formula; space group; theory; theoretical full band gap of the gapped spin channel [eV]
RbMnH4; C2/m; r2SCAN meta-GGA; 0.87